First-principles data

crystal & space group & method & remark & result \\
\hline
Ag$_{8}$SO$_{3}$ & F$\bar{4}$3m, No. 216 & SevenNet-l3i5+D3(BJ) (machine-learned potential) & - & unit-cell volume 974.3 Å³; number of atoms in the cell 48 \\
Be$_{2}$B$_{2}$O$_{5}$ & C2, No. 5 & r²SCAN & - & unit cell volume (Z = 2) 127.4 Å³ \\
ZnSO$_{4}$·7H$_{2}$O & P2$_{1}$2$_{1}$2$_{1}$, No. 19 & revPBE+D3 & - & unit cell volume (108 atoms) 962.3 Å³ \\
In$_{3}$GaSe$_{3}$S & P3m1, No. 156 & LDA & - & cell volume 211.8 Å³; number of formula units Z 1 \\
AuCuSn$_{2}$ & P$\bar{3}$1m, No. 162 & PBEsol & - & volume of the unit cell (12 atoms) 245.4 Å³ \\
Sc$_{3}$CrN$_{4}$ & P2/c, No. 13 & PET-OMat-S (machine-learned potential) & not the ground state & unit cell volume (16 atoms) 172.5 Å³; volume per atom 10.78 Å³ \\
HfSn$_{3}$ & Pmmm, No. 47 & r²SCAN & - & cell volume V (16 atoms) 413.8 Å³ \\
SnSi3Ge4 & P3m1 & GFN1-xTB (tight binding) & - & unit cell volume (16 atoms) 387.5 Å³; volume per atom 24.22 Å³ \\
BeZnO$_{2}$ & P3m1, No. 156 & PBE & - & volume of the unit cell (Z = 3) 115.4 Å³; volume per atom 9.616 Å³ \\
Hf$_{2}$Se & P6$_{3}$/mmc, No. 194 & r²SCAN & - & volume of the conventional unit cell 125.3 Å³; number of atoms in the cell 6 \\
HgHfO3 & R-3c & r2SCAN+rVV10 & - & unit cell volume (hexagonal axes) 387.6 Å³; number of formula units Z 6; volume per atom 12.92 Å³ \\
Nb$_{3}$VMn$_{4}$ & P4/mmm, No. 123 & r²SCAN & - & unit-cell volume (Z = 1) 115.3 Å³; volume per atom 14.41 Å³ \\